Computed values

Calculations on negative charge carriers (e⁻) in stannite Cu₂ZnSnSe₄ with r2SCAN + spin-orbit coupling (remark: The undoped crystal's own electrons and holes change the coefficient by 10 μV/K or more up to 10¹⁸ per cm³ at 300 K, up to 10¹⁹ at 600 K and up to 10²⁰ at 900 K, and the second set's often at heavier doping and lower temperature too. Those values hang on the gap, and on giving electrons and holes the same relaxation time. r2SCAN usually makes a gap too narrow. HSE06 gives these bands a gap of 0.57 eV) yield a maximum S²σ/τ at 600 K for abs(S) ≥ 100 μV/K of 13 ×10¹⁰ W/(m K² s). With r2SCAN + spin-orbit coupling, we obtain for negative charge carriers (e⁻) in CdBeS₂ [P4̄m2, no. 115] a maximum S²σ/τ at 900 K for abs(S) ≥ 100 μV/K of 10 ×10¹⁰ W/(m K² s). Calculations on negative charge carriers (e⁻) in HgGeSe [Pmn2₁, no. 31] with HSE06 + spin-orbit coupling yield a peak thermoelectric power factor per relaxation time at room temperature of 7.1 ×10¹⁰ W/(m K² s), a peak thermoelectric power factor per relaxation time at 600 K of 26 ×10¹⁰ W/(m K² s) and a peak thermoelectric power factor per relaxation time at 900 K of 54 ×10¹⁰ W/(m K² s). With HSE06 + spin-orbit coupling, we obtain for negative charge carriers (e⁻) in SrCaGe [Pnma, no. 62] a peak thermoelectric power factor per relaxation time at room temperature of 6.7 ×10¹⁰ W/(m K² s), a peak thermoelectric power factor per relaxation time at 600 K of 21 ×10¹⁰ W/(m K² s) and a peak thermoelectric power factor per relaxation time at 900 K of 37 ×10¹⁰ W/(m K² s). With r2SCAN + spin-orbit coupling, we obtain for negative charge carriers (e⁻) in pyrargyrite Ag₃SbS₃ (remark: The undoped crystal's own electrons and holes change the coefficient by 10 μV/K or more up to 10¹⁸ per cm³ at 900 K, and the second set's often at heavier doping and lower temperature too. Those values hang on the gap, and on giving electrons and holes the same relaxation time. r2SCAN usually makes a gap too narrow. HSE06 gives these bands a gap of 1.44 eV) a peak thermoelectric power factor per relaxation time at room temperature of 13 ×10¹⁰ W/(m K² s), a peak thermoelectric power factor per relaxation time at 600 K of 32 ×10¹⁰ W/(m K² s) and a peak thermoelectric power factor per relaxation time at 900 K of 47 ×10¹⁰ W/(m K² s). With r2SCAN + spin-orbit coupling, we obtain for holes in the valence band of InO [I4/mmm, no. 139] a peak thermoelectric power factor per relaxation time at room temperature of 16 ×10¹⁰ W/(m K² s), a peak thermoelectric power factor per relaxation time at 600 K of 34 ×10¹⁰ W/(m K² s) and a peak thermoelectric power factor per relaxation time at 900 K of 52 ×10¹⁰ W/(m K² s). With HSE06 + spin-orbit coupling, we obtain for holes in Sr2Ca2P2O [I4/mmm] a peak thermoelectric power factor per relaxation time at room temperature of 14 ×10¹⁰ W/(m K² s), a peak thermoelectric power factor per relaxation time at 600 K of 32 ×10¹⁰ W/(m K² s) and a peak thermoelectric power factor per relaxation time at 900 K of 46 ×10¹⁰ W/(m K² s). With r2SCAN + spin-orbit coupling, we obtain for electrons in Ba2HfSe2S2 [I4/mmm] (remark: The undoped crystal's own electrons and holes change the coefficient by 10 μV/K or more up to 10¹⁸ per cm³ at 900 K, and the second set's often at heavier doping and lower temperature too. Those values hang on the gap, and on giving electrons and holes the same relaxation time. r2SCAN usually makes a gap too narrow. HSE06 gives these bands a gap of 1.27 eV) a peak thermoelectric power factor per relaxation time at room temperature of 7.0 ×10¹⁰ W/(m K² s), a peak thermoelectric power factor per relaxation time at 600 K of 13 ×10¹⁰ W/(m K² s) and a peak thermoelectric power factor per relaxation time at 900 K of 19 ×10¹⁰ W/(m K² s). Calculations on holes in the valence band of cubic CsK₂Sb with HSE06 + spin-orbit coupling yield a peak thermoelectric power factor per relaxation time at room temperature of 21 ×10¹⁰ W/(m K² s), a peak thermoelectric power factor per relaxation time at 600 K of 40 ×10¹⁰ W/(m K² s) and a peak thermoelectric power factor per relaxation time at 900 K of 48 ×10¹⁰ W/(m K² s). With HSE06 + spin-orbit coupling, we obtain for holes in the valence band of Cd₄BeTe₅ [I4̄, no. 82] a peak thermoelectric power factor per relaxation time at room temperature of 5.8 ×10¹⁰ W/(m K² s), a peak thermoelectric power factor per relaxation time at 600 K of 16 ×10¹⁰ W/(m K² s) and a peak thermoelectric power factor per relaxation time at 900 K of 29 ×10¹⁰ W/(m K² s). Calculations on holes in the valence band of SmAgPb [P6₃mc, no. 186] with r2SCAN + spin-orbit coupling (remark: The undoped crystal's own electrons and holes change the coefficient by 10 μV/K or more up to 10²⁰ per cm³ at 300 K, up to 10²⁰ at 600 K and up to 10²¹ at 900 K, and the second set's often at heavier doping and lower temperature too. Those values, of which some even have their sign reversed, hang on the overlap, and on giving electrons and holes the same relaxation time. r2SCAN can close a real gap. In the DFT code and without spin-orbit coupling, HSE06 gives these bands no gap) yield a peak thermoelectric power factor per relaxation time at room temperature of 0.58 ×10¹⁰ W/(m K² s), a peak thermoelectric power factor per relaxation time at 600 K of 3.0 ×10¹⁰ W/(m K² s) and a peak thermoelectric power factor per relaxation time at 900 K of 5.5 ×10¹⁰ W/(m K² s). Calculations on negative charge carriers (e⁻) in Cu₂In₂Te₃S [C2, no. 5] with r2SCAN + spin-orbit coupling (remark: The undoped crystal's own electrons and holes change the coefficient by 10 μV/K or more up to 10¹⁸ per cm³ at 600 K and up to 10¹⁹ at 900 K, and the second set's often at heavier doping and lower temperature too. Those values hang on the gap, and on giving electrons and holes the same relaxation time. r2SCAN usually makes a gap too narrow. HSE06 gives these bands a gap of 0.85 eV) yield a peak thermoelectric power factor per relaxation time at room temperature of 3.8 ×10¹⁰ W/(m K² s), a peak thermoelectric power factor per relaxation time at 600 K of 13 ×10¹⁰ W/(m K² s) and a peak thermoelectric power factor per relaxation time at 900 K of 26 ×10¹⁰ W/(m K² s). With r2SCAN + spin-orbit coupling, we obtain for holes in the valence band of BiGaO₂S [P4mm, no. 99] a peak thermoelectric power factor per relaxation time at room temperature of 38 ×10¹⁰ W/(m K² s), a peak thermoelectric power factor per relaxation time at 600 K of 89 ×10¹⁰ W/(m K² s) and a peak thermoelectric power factor per relaxation time at 900 K of 120 ×10¹⁰ W/(m K² s). With r2SCAN + spin-orbit coupling, we obtain for holes in the valence band of CaAl₂As₂O₇ [R32, no. 155] (remark: The holes are so heavy that they may hop rather than move in bands, which the calculation assumes) a peak thermoelectric power factor per relaxation time at room temperature of 15 ×10¹⁰ W/(m K² s), a peak thermoelectric power factor per relaxation time at 600 K of 19 ×10¹⁰ W/(m K² s) and a peak thermoelectric power factor per relaxation time at 900 K of 21 ×10¹⁰ W/(m K² s). With HSE06 + spin-orbit coupling, we obtain for negative charge carriers (e⁻) in SnSe₂ [Fd3̄m, no. 227] a peak thermoelectric power factor per relaxation time at room temperature of 7.9 ×10¹⁰ W/(m K² s), a peak thermoelectric power factor per relaxation time at 600 K of 22 ×10¹⁰ W/(m K² s) and a peak thermoelectric power factor per relaxation time at 900 K of 39 ×10¹⁰ W/(m K² s). With r2SCAN + spin-orbit coupling, we obtain for negative charge carriers (e⁻) in alpha-quartz SiO₂ a peak thermoelectric power factor per relaxation time at room temperature of 3.0 ×10¹⁰ W/(m K² s), a peak thermoelectric power factor per relaxation time at 600 K of 8.2 ×10¹⁰ W/(m K² s) and a peak thermoelectric power factor per relaxation time at 900 K of 15 ×10¹⁰ W/(m K² s). Calculations on holes in the valence band of CaZnPb [P6₃mc, no. 186] with r2SCAN + spin-orbit coupling (remark: The undoped crystal's own electrons and holes change the coefficient by 10 μV/K or more up to 10²⁰ per cm³ at 300 K, up to 10²⁰ at 600 K and up to 10²¹ at 900 K, and the second set's often at heavier doping and lower temperature too. Those values, of which some even have their sign reversed, hang on the overlap, and on giving electrons and holes the same relaxation time. r2SCAN can close a real gap. HSE06 gives these bands no gap) yield a peak thermoelectric power factor per relaxation time at room temperature of 1.4 ×10¹⁰ W/(m K² s), a peak thermoelectric power factor per relaxation time at 600 K of 4.7 ×10¹⁰ W/(m K² s) and a peak thermoelectric power factor per relaxation time at 900 K of 6.6 ×10¹⁰ W/(m K² s). Calculations on holes in Mg2Nb2O7 [C2/m] with HSE06 + spin-orbit coupling yield a maximum S²σ/τ at room temperature for abs(S) ≥ 100 μV/K of 7.5 ×10¹⁰ W/(m K² s). With HSE06 + spin-orbit coupling, we obtain for negative charge carriers (e⁻) in K₂SbF₅ [Cmcm, no. 63] a peak thermoelectric power factor per relaxation time at room temperature of 7.0 ×10¹⁰ W/(m K² s), a peak thermoelectric power factor per relaxation time at 600 K of 20 ×10¹⁰ W/(m K² s) and a peak thermoelectric power factor per relaxation time at 900 K of 35 ×10¹⁰ W/(m K² s). With r2SCAN + spin-orbit coupling, we obtain for negative charge carriers (e⁻) in Sr₃SnTe₄ [P4/mmm, no. 123] (remark: The undoped crystal's own electrons and holes change the coefficient by 10 μV/K or more up to 10¹⁸ per cm³ at 900 K, and the second set's often at heavier doping and lower temperature too. Those values hang on the gap, and on giving electrons and holes the same relaxation time. r2SCAN usually makes a gap too narrow. HSE06 gives these bands a gap of 1.06 eV) a peak thermoelectric power factor per relaxation time at room temperature of 19 ×10¹⁰ W/(m K² s), a peak thermoelectric power factor per relaxation time at 600 K of 55 ×10¹⁰ W/(m K² s) and a peak thermoelectric power factor per relaxation time at 900 K of 96 ×10¹⁰ W/(m K² s). With r2SCAN + spin-orbit coupling, we obtain for negative charge carriers (e⁻) in CuH [P6₃mc, no. 186] (remark: The undoped crystal's own electrons and holes change the coefficient by 10 μV/K or more up to 10¹⁸ per cm³ at 600 K and up to 10¹⁹ at 900 K, and the second set's often at heavier doping and lower temperature too. Those values hang on the gap, and on giving electrons and holes the same relaxation time. r2SCAN usually makes a gap too narrow. HSE06 gives these bands a gap of 1.46 eV) a peak thermoelectric power factor per relaxation time at room temperature of 11 ×10¹⁰ W/(m K² s), a peak thermoelectric power factor per relaxation time at 600 K of 29 ×10¹⁰ W/(m K² s) and a peak thermoelectric power factor per relaxation time at 900 K of 51 ×10¹⁰ W/(m K² s). With r2SCAN + spin-orbit coupling, we obtain for negative charge carriers (e⁻) in 2H-MoSe₂ (remark: The undoped crystal's own electrons and holes change the coefficient by 10 μV/K or more up to 10¹⁸ per cm³ at 900 K, and the second set's often at heavier doping and lower temperature too. Those values hang on the gap, and on giving electrons and holes the same relaxation time. r2SCAN usually makes a gap too narrow. HSE06 gives these bands a gap of 1.37 eV) a peak thermoelectric power factor per relaxation time at room temperature of 25 ×10¹⁰ W/(m K² s), a peak thermoelectric power factor per relaxation time at 600 K of 66 ×10¹⁰ W/(m K² s) and a peak thermoelectric power factor per relaxation time at 900 K of 94 ×10¹⁰ W/(m K² s). Calculations on holes in the valence band of PbSe₂ [I4/mcm, no. 140] with HSE06 + spin-orbit coupling yield a maximum S²σ/τ at 600 K for abs(S) ≥ 100 μV/K of 25 ×10¹⁰ W/(m K² s). With r2SCAN + spin-orbit coupling, we obtain for holes in Sr3GeO [Imma] (remark: The undoped crystal's own electrons and holes change the coefficient by 10 μV/K or more up to 10¹⁸ per cm³ at 600 K and up to 10¹⁹ at 900 K, and the second set's often at heavier doping and lower temperature too. Those values hang on the gap, and on giving electrons and holes the same relaxation time. r2SCAN usually makes a gap too narrow. HSE06 gives these bands a gap of 0.56 eV) a maximum S²σ/τ at room temperature for abs(S) ≥ 100 μV/K of 4.4 ×10¹⁰ W/(m K² s).